Simulation summary

Compound; Symmetry; Method; Result
MnFeF₆; C2/c, No. 15; r²SCAN+U; "maximum altermagnetic spin splitting 0.22 eV; energy of the lowest non-altermagnetic order relative to the lowest altermagnetic order 1.9 meV per magnetic atom"
Y₂Cu₂O₅; Pna2₁, No. 33; r²SCAN+U; "maximum altermagnetic spin splitting 0.07 eV; average altermagnetic spin splitting 0.008 eV; energy of the lowest non-altermagnetic order relative to the lowest altermagnetic order 0.2 meV per magnetic atom"